## GdSbO2Br2 (space group P4mm, no. 99)
r²SCAN+rVV10 results
quadrupole coupling eQV_zz of ¹²¹Sb: 4.31 mm/s